First-principles data

Crystal; Space group; Method; Result
TiNb2C; C2/m; r2SCAN; "unit cell volume (8 atoms) 121.7 Å³; volume per atom 15.21 Å³"
monoclinic SSe3Si2; C2; PBEsol+D3(BJ); "unit cell volume 273.2 Å³; number of formula units Z 2; volume per atom 22.76 Å³"
monoclinic BrClO2Sb2; Pm; r2SCAN; "cell volume V 151.4 Å³; number of formula units Z 1"
Sr2Fe2O5; Fmmm; r²SCANh; volume of the conventional unit cell (Z = 8) 974.9 Å³
C7H8Te; P21; r²SCAN+D3(BJ); "cell volume V 364.2 Å³; number of atoms in the cell 32; volume per atom 11.38 Å³"
NaAgCuAuS2; P2/c; r2SCAN; "unit cell volume 470.6 Å³; number of atoms in the cell 24; volume per atom 19.61 Å³"
orthorhombic AsCuS; Pmn2_1; r2SCAN; "volume of the unit cell 103.6 Å³; number of formula units Z 2"
hexagonal IORb3; P6_3/mmc; r2SCAN; "unit cell volume 366.7 Å³; number of formula units Z 2"
TiZr3N4; I4/mmm; PBEsol; "volume of the conventional unit cell 180.0 Å³; number of formula units Z 2"
orthorhombic FeGaMn; Pnma; r2SCAN; "volume of the unit cell (12 atoms) 157.4 Å³; volume per atom 13.12 Å³"
tetragonal O6RuSr2Zr; P4/mmm; PBE; "cell volume 134.5 Å³; number of formula units Z 1"
orthorhombic GaRuTi; Imma; r²SCAN+SOC; unit-cell volume (Z = 4) 181.0 Å³
hexagonal AlCo6P4; P-6m2; r²SCAN+rVV10; "unit-cell volume 120.0 Å³; number of formula units Z 1"
MnSn2F11; C2; r²SCAN+U; "conventional cell volume 712.9 Å³; number of atoms in the cell 56"
cubic HgMg3Te4; P-43m; HSE06; "cell volume V 272.6 Å³; number of atoms in the cell 8; volume per atom 34.08 Å³"
rhombohedral Cu2HfRuS5; R3m; r²SCAN+rVV10; "cell volume V (hexagonal axes) 1908 Å³; number of formula units Z 12"